When Ti₂NbB₄ (space group Immm) is calculated with r²SCAN, the smallest commensurate supercell area on ZnO(0001) with strain ≤ 2% is 27 Å² and the lattice mismatch strain with the ZnO(0001) substrate at the best simple match is 1.5 %.